Computed values

| Crystal | Space group | Theory | Interband imaginary permittivity ε″ at 3 eV | Interband imaginary permittivity ε″ at 5 eV |
|---|---|---|---|---|
| La-Ru-Zn compound LaRuZn2 | #11 | r²SCAN | 13 | 7.7 |
| calcium palladium gallium germanide CaPd2GaGe | #129 | r²SCAN | 4.6 | 5.9 |